First-principles data

DFT-r2SCAN predicts that CuPr2BaO5 (#127) (remark: 4f levels left out) has a ΔE_hull of 0.0 meV per atom, a ρ of 6.96 g/cm3 and a non-4f contribution to the total magnetic moment of 1 μB per formula unit.